{"compound": "WV3S4Te4", "space_group": "P3m1", "method": "rVV10", "remark": "another spin order may be lower", "magnetic moment [μB per formula unit]": 2.78}